Computed values

compound, symmetry, functional, result
BaSiS3, "C2/m, monoclinic", HSE06, unit cell volume (Z = 4) 512.1 Å³
Ga2Pd3La2, "Cmcm, orthorhombic", r²SCAN, unit cell volume 593.3 Å³; number of formula units Z 4
Y2O2Te (yttrium oxytelluride), "I4/mmm, tetragonal", r²SCAN, unit cell volume (Z = 2) 191.9 Å³
Nb3HfSi4, "Pm, monoclinic", PBE, unit cell volume 127.5 Å³; number of formula units Z 1
Pd2NiCuTe2, "P-4m2, tetragonal", r²SCAN, unit cell volume 103.6 Å³; number of formula units Z 1
WFr2OCl5, "I4mm, tetragonal", PBEsol, unit cell volume 540.2 Å³; number of atoms in the cell 18; volume per atom 30.01 Å³
Zn2HgSeTe2, "C222, orthorhombic", HSE06, unit cell volume 312.2 Å³; number of atoms in the cell 12
ordered Sr0.5Ca0.5S0.5Se0.5, "R3m, rhombohedral", LC-ωPBE, "unit cell volume (hexagonal axes, 12 atoms) 318.3 Å³"
RuAuCa3O6, "R-3c, rhombohedral", r²SCAN, unit cell volume (hexagonal axes) 846.1 Å³; number of formula units Z 6
Ba2SiTe4, "P21/m, monoclinic", r2SCAN+rVV10, unit cell volume 519.1 Å³; number of formula units Z 2; volume per atom 37.08 Å³
Cu4HfSc, "P4/mmm, tetragonal", AM05, unit cell volume (Z = 1) 87.58 Å³
ordered Sc2TiMg0.5Zn0.5N, "I4/mmm, tetragonal", HSE06, unit cell volume (20 atoms) 325.1 Å³
InScAlN3, Cm, PBE, unit cell volume (Z = 4) 326.1 Å³
C49 titanium disilicide, "Cmcm, orthorhombic", PBE, unit cell volume (12 atoms) 172.7 Å³
AlGaSe3, "R-3c, rhombohedral", PBEsol, unit cell volume (hexagonal axes) 646.2 Å³; number of formula units Z 6
SnPbRbBr5, "C2/c, monoclinic", r2SCAN+rVV10, unit cell volume 1220 Å³; number of atoms in the cell 32; volume per atom 38.13 Å³